DFT results

crystal  symmetry  system  method  result  observed
Li6Rh2Sn  P6/mmm  -  r²SCAN  density ρ 4.66 g cm⁻³; cohesive energy of the solid 2.88 eV per atom; DOS(E_F) 0.42 per eV per atom  -
TlBiSe2  R-3m  -  LDA  atomic volume 27.6 Å^3/atom  -
YbHF  P-62m  -  r²SCAN  density ρ 9.19 g cm⁻³; E_compound − E_competing phases 50 meV atom⁻¹; cohesive energy of the solid 4.07 eV per atom  -
PmTaO4  C2/c  -  r²SCAN  electronic part of the relative permittivity (ε_el) 4.29; lowest Γ-point optical vibrational wavenumber 105 1/cm; maximum zone-center phonon frequency with LO-TO splitting 832 1/cm; mean polar phonon frequency 173 1/cm  -
Ti2CN  R-3m  -  PBEsol with the coupling to phonons  linear specific heat coefficient 4.40 mJ/(mol K²)  -
InAlO3  R32  +2.25% uniaxial strain along [0001]  GGA-PBEsol  static dielectric constant κ 13.2  -
lithium manganese phosphate (LiMnPO4)  P2_1/c  -  r²SCAN+U  max. atomic moment 4.11 Bohr magnetons; saturation magnetization 0.00 T; min(E_non-FM) − E_FM -5 meV per magnetic atom  LiMnPO4 (olivine, Pnma): ordered moment = 5.2 μB (for Mn, neutron diffraction)
LiCoInF6  P321  -  PBE+U  E_f -2.75 eV per atom  -